Computed values

formula	space group	method	nearest neighbours (Bi–Bi) [Å]	nearest neighbours (Ca–Bi) [Å]	nearest neighbours (La–Bi) [Å]
intermetallic CaLaBi₆	P4/mmm	r2SCAN+rVV10	3.49	3.49	3.49